{"formula": "Rb2Be2O3", "sg": "R-3c, rhombohedral", "xc": "r2SCAN+rVV10", "unit cell volume (hexagonal axes, 42 atoms) [Å³]": 646.8}
{"formula": "1T-HfSe2", "xc": "HSE06+D3(BJ)", "unit cell volume (3 atoms) [Å³]": 70.20}
{"formula": "Nb2AsP", "sg": "Imm2, orthorhombic", "xc": "GGA-PBE", "unit cell volume [Å³]": 134.5, "number of formula units Z": 2, "volume per atom [Å³]": 16.81}
{"formula": "Ca3CoFe12Ti16O48", "sg": "P1, triclinic", "xc": "r2SCAN+U", "unit cell volume [Å³]": 836.8, "number of atoms in the cell": 80}
{"formula": "ordered Hf0.5Ti0.5Si2", "sg": "F222, orthorhombic", "xc": "PET-OMat-S (machine-learned potential)", "unit cell volume (24 atoms) [Å³]": 366.4}
{"formula": "LaAgTa2O7", "sg": "P4_122, tetragonal", "xc": "r²SCAN", "unit cell volume [Å³]": 590.0, "number of atoms in the cell": 44}
{"formula": "InAl3O6", "sg": "R3, rhombohedral", "xc": "BLYP", "unit cell volume (hexagonal axes) [Å³]": 299.2, "number of formula units Z": 3, "volume per atom [Å³]": 9.972}
{"formula": "PbCdSSe", "sg": "P-6m2", "xc": "PET-OMAD-S+D3(BJ) (machine-learned potential)", "unit cell volume (Z = 2) [Å³]": 236.6}